rhombohedral germanium telluride, point defect C_{Te}, in the growth that favours it most
functional: r2SCAN+rVV10 with HSE06 band edges
remark: further charges may be stable
E_form (E_F at midgap): 2.93 eV